Computed values

According to HSE06, PbCd2S3 [No. 156] has a unit cell volume of 171.2 Å³ and a number of formula units Z of 1. At the PBE level, perovskite NaNiF3 shows a unit cell volume of 236.4 Å³, a number of atoms in the cell of 20 and a volume per atom of 11.82 Å³. According to PBE+D3(BJ), BiSbAs2Cl2 [No. 187] has a unit cell volume (Z = 1) of 140.8 Å³. At the PET-MAD-S 1.6 (machine-learned potential) level, BaAuSn [Pnma] shows a unit cell volume (Z = 4) of 347.3 Å³. According to PBEsol, AlMoN2 [No. 166] has a unit cell volume (hexagonal axes, Z = 3) of 107.9 Å³ and a volume per atom of 8.991 Å³. At the SevenNet-l3i5 (machine-learned potential) level, ThNi2P2 [No. 129] shows a unit cell volume of 151.9 Å³ and a number of formula units Z of 2. At the PBEsol level, YNi2SiP [No. 42] shows a unit cell volume (20 atoms) of 280.6 Å³. At the r2SCAN+D3(BJ) level, MgCdZnSe3 [No. 8] shows a unit cell volume (Z = 2) of 305.0 Å³. At the PBEsol level, InGa2AlAs4 [No. 111] shows a unit cell volume of 192.0 Å³, a number of formula units Z of 1 and a volume per atom of 24.00 Å³. At the r2SCAN level, RbTlGeTe4 [I-4] shows a unit cell volume (Z = 2) of 572.9 Å³. At the HSE06 level, HfTiIn [No. 129] shows a unit cell volume (Z = 2) of 128.6 Å³. According to r2SCAN, BaLaF5 [No. 15] has a unit cell volume (28 atoms) of 462.6 Å³. At the PET-MAD-S 1.6 (machine-learned potential) level, CuAgAl2Te4 [No. 1] shows a unit cell volume of 467.7 Å³ and a number of atoms in the cell of 16. At the SevenNet-l3i5 (machine-learned potential) level, Pb3ZrTi2O9 [No. 99] shows a unit cell volume (Z = 1) of 217.5 Å³. According to PBEsol, FeCoSb4 [No. 10] has a unit cell volume (Z = 1) of 116.8 Å³ and a volume per atom of 19.46 Å³. According to r2SCAN+rVV10, CaY2Bi2Te3 [No. 129] has a unit cell volume (Z = 2) of 480.8 Å³ and a volume per atom of 30.05 Å³.